DFT results

Q: What does r²SCAN+rVV10 give for Rb4BeP2 (C2/m)?
A: The net magnetic moment is 0.00 μB per formula unit.

Q: What does r2SCAN meta-GGA give for cubic Ni<sub>3</sub>Ga<sub>3</sub>Ge<sub>4</sub> (Im-3m, no. 229)?
A: The net magnetic moment is 0.00 μB per formula unit.

Q: What does HSE06 hybrid DFT give for orthorhombic Cu<sub>2</sub>MnZrO<sub>4</sub> (Amm2, no. 38)?
A: The net magnetic moment is 0.00 μB per formula unit.

Task: estimate the MS2 result for tetragonal Bi<sub>2</sub>RuFeO<sub>6</sub> (P4/mmm, no. 123) (remark: doubtful: the run may have ended in a false, metastable or unconverged electronic or spin state; another spin order may be lower).
Answer: net magnetic moment 2.13 μB per formula unit

Task: estimate the HSE06 hybrid DFT result for Rb4Fe3Cl12 (I4/mmm).
Answer: net magnetic moment 0.00 μB per formula unit

Q: What does HSE06 hybrid DFT give for KSrBiHfO6 (F-43m)?
A: The net magnetic moment is 0.00 μB per formula unit.

Task: estimate the r2SCAN meta-GGA result for orthorhombic Be<sub>2</sub>Al<sub>2</sub>O<sub>5</sub> (Pna2<sub>1</sub>, no. 33).
Answer: net magnetic moment 0.00 μB per formula unit

Q: What does HSEsol give for rhombohedral Cd<sub>4</sub>Br<sub>3</sub>Cl<sub>5</sub> (R3m, no. 160)?
A: The net magnetic moment is 0.00 μB per formula unit.

Task: estimate the r²SCAN+U result for monoclinic CaV(PO<sub>4</sub>)<sub>2</sub> (C2/m, no. 12).
Answer: net magnetic moment 0.00 μB per formula unit

Q: What does r2SCAN meta-GGA give for hexagonal LiSrCd<sub>4</sub> (P-6m2, no. 187)?
A: The net magnetic moment is 0.00 μB per formula unit.

Task: estimate the r2SCAN meta-GGA result for tetragonal MgTaPd<sub>6</sub> (P4/mmm, no. 123).
Answer: net magnetic moment 0.00 μB per formula unit

Q: What does r²SCAN+U give for rhombohedral Mg<sub>5</sub>Mn<sub>3</sub>O<sub>8</sub> (R-3m, no. 166)?
A: The net magnetic moment is 0.00 μB per formula unit.

Q: What does DFT (PBEsol) give for TiCoAl2 (P4/mmm)?
A: The net magnetic moment is 0.32 μB per formula unit.

Q: What does DFT (PBE) give for orthorhombic Fe<sub>7</sub>Pt<sub>8</sub>Mn (Cmmm, no. 65) (remark: another spin order may be lower)?
A: The net magnetic moment is 26.26 μB per formula unit.

Task: estimate the r2SCAN meta-GGA result for Rb3AuGa8 (I-4m2).
Answer: net magnetic moment 0.00 μB per formula unit

Q: What does HSE06 hybrid DFT give for orthorhombic CaTiAsBr (Pmm2, no. 25) (remark: another spin order may be lower)?
A: The net magnetic moment is 1.95 μB per formula unit.

Task: estimate the r2SCAN meta-GGA result for orthorhombic Sr<sub>2</sub>BeO<sub>3</sub> (Cmce, no. 64).
Answer: net magnetic moment 0.00 μB per formula unit

Q: What does DFT (PBE) give for MnNiAs (P-62m)?
A: The net magnetic moment is 0.00 μB per formula unit.

Task: estimate the r²SCAN+rVV10 result for Y6PdTe2 (P-62m).
Answer: net magnetic moment 0.82 μB per formula unit

Task: estimate the r²SCAN+SOC result for Mn2Ga2S5 (P-3m1) (remark: not the ground state).
Answer: net magnetic moment 9.99 μB per formula unit

Task: estimate the HSE06 hybrid DFT result for M-NdTaO<sub>4</sub> (remark: 4f moments left out).
Answer: net magnetic moment 0.00 μB per formula unit

Task: estimate the DFT-LDA result for tetragonal CeIr<sub>2</sub>B<sub>2</sub> (I4/mmm, no. 139).
Answer: net magnetic moment 0.31 μB per formula unit

Q: What does r2SCAN meta-GGA give for monoclinic Ni<sub>3</sub>AlSn (P2<sub>1</sub>/c, no. 14)?
A: The net magnetic moment is 0.00 μB per formula unit.

Task: estimate the r2SCAN meta-GGA result for Ti4Nb2Re4Hg3 (I4/mmm).
Answer: net magnetic moment 0.00 μB per formula unit

Q: What does r2SCAN meta-GGA give for CdFeInS4 (P3m1)?
A: The net magnetic moment is 0.00 μB per formula unit.

Q: What does r²SCAN+U give for GdAg7Mn7InF48 (P1) (remark: the magnetic order is undecided)?
A: The net magnetic moment is 21.00 μB per formula unit.

Task: estimate the r2SCAN meta-GGA result for orthorhombic CaHf<sub>7</sub>S<sub>12</sub> (Cmcm, no. 63).
Answer: net magnetic moment 0.00 μB per formula unit

Task: estimate the r²SCAN+rVV10 result for orthorhombic ZrNbTe<sub>2</sub>I<sub>2</sub> (Imm2, no. 44).
Answer: net magnetic moment 0.00 μB per formula unit

Q: What does r²SCAN+rVV10 give for Na3Mn2UTe6 (C2/m)?
A: The net magnetic moment is 11.00 μB per formula unit.

Task: estimate the r²SCAN+U result for Tl2Ra2Ca2Cu3O10 (Imm2).
Answer: net magnetic moment 0.00 μB per formula unit

Task: estimate the r²SCAN+rVV10 result for monoclinic CrTiO<sub>5</sub> (C2/c, no. 15).
Answer: net magnetic moment 0.00 μB per formula unit

Task: estimate the r2SCAN meta-GGA result for Li2IrH2 (I4/mmm).
Answer: net magnetic moment 0.00 μB per formula unit